First-principles data

Pt3Cd2 [No. 83], (121) facet | the study of adsorption in HSE06+D4 (starting from r2SCAN's structures) | adsorption energy ΔE_H calculated with HSE06+D4 -0.84 eV | CO adsorption energy (HSE06+D4) -2.19 eV | E_ads(H) − E_ads(CO) (HSE06+D4) 1.35 eV
HfPdGa [No. 189], (11-21) facet | the study of adsorption in HSE06+D4 (starting from r2SCAN's structures) | adsorption energy ΔE_H calculated with HSE06+D4 -1.10 eV